Formula & Space group & Functional & Colour CIELAB (L*) & Colour CIELAB (a*) & Colour CIELAB (b*) & Colour CIELAB (C*) \\
\hline
tetragonal intermetallic Ca₂ScAu₂ & P4/mbm & DFT-r2SCAN & 83 & 1 & -3 & 3 \\